| formula | space group | system | functional | DOS within ~0.4 eV of EF [states/eV per atom] |
|---|---|---|---|---|
| NbW3Se5Te3 | P3m1 | +3% uniaxial strain along [0001] | HSE06 | 0.209 |